First-principles data

At the PET-OMAD-S (machine-learned potential) level, tetragonal LaCu2 (#141) (remark: doubtful: it relaxed to a cell whose proportions differ from the given one's by over 8%) shows a unit-cell volume of 243.2 Å³, a number of formula units Z of 4 and a volume per atom of 20.26 Å³.
At the r2SCAN+D3(BJ)-ATM level, monoclinic lutetium disilicate (#12) shows a unit-cell volume (Z = 2) of 274.3 Å³.
At the DFT-HSE06 level, tetragonal CsRbLi2Se2 (#99) shows a unit-cell volume of 168.8 Å³ and a number of atoms in the cell of 6.
According to DFT (LDA), trigonal Sr2H3I (#164) has a unit-cell volume of 109.4 Å³ and a number of formula units Z of 1.